DFT-r2SCAN run on orthorhombic MgNi2O3(O2) (Cmcm, no. 63), (0 2 1)-oriented surface, half a plane of Ni termination above half a plane of Mg, half a plane of O, half a plane of O, half a plane of O, half a plane of O, half a plane of Mg, half a plane of Ni and O finished: direction-averaged surface stress (tensile positive) = -0.1 N/m
DFT-r2SCAN run on cubic Zr3PS3 (I4132, no. 214) finished: volume per atom = 20.2 Å³/atom
DFT-r2SCAN run on orthorhombic Sr3Ag3In8 (Immm, no. 71) finished: imaginary part of the dielectric constant due to interband transitions at 0.5 eV = 32, imaginary part of the dielectric constant due to interband transitions at 0.75 eV = 40, imaginary part of the dielectric constant due to interband transitions at 1 eV = 48, imaginary part of the dielectric constant due to interband transitions at 1.25 eV = 34, imaginary part of the dielectric constant due to interband transitions at 1.5 eV = 31, imaginary part of the dielectric constant due to interband transitions at 2 eV = 26
DFT-r2SCAN run on monoclinic La3NiPd (P21/m, no. 11) finished: CIE 1976 lightness = 81, a* = -1, b* (CIELAB color) = 6, CIELAB chroma C* = 6
r²SCAN-L run on rhombohedral HfNbV2C4 (R3m, no. 160) (remark: doubtful: it includes the strain energy of another functional's geometry) finished: formation energy per atom = -0.66 eV atom⁻¹
DFT-r2SCAN run on hexagonal CeIrGeH (P-6m2, no. 187) finished: number of 5d electrons per cerium atom in filled states = 2.3, mean energy of the filled cerium 5d states measured from the Fermi level = -3.19 eV, number of 4f electrons per cerium atom in filled states = 1.1, mean energy of the filled cerium 4f states measured from the Fermi level = -0.79 eV, number of 5d electrons per iridium atom in filled states = 8.0, mean energy of the filled iridium 5d states measured from the Fermi level = -2.93 eV
r²SCAN+rVV10 run on trigonal PtSeS (P3m1, no. 156) finished: layer strain upon isolation from the bulk = -1.1 %, d_interlayer (bulk) = 5.18 Å, min. interlayer contact length = 3.38 Å
r²SCAN+rVV10 run on orthorhombic Sr3Ca4Bi4 (Immm, no. 71) finished: total DOS at the Fermi energy calculated with SOC = 0.34 per eV per atom